Pb3Zn2S2Te3 (space group Cm, No. 8) was studied in hybrid DFT (HSE06), where its calculated largest eigenvalue gap in the neighborhood of the Fermi level equals 1.345 eV and its calculated E_LUMO − E_HOMO equals 1.345 eV.